Computed values

r2SCAN+D3(BJ) predicts that rock-salt magnesium selenide has a largest normal-mode wavenumber at the simulation cell's Brillouin-zone center of 335.1 cm^-1.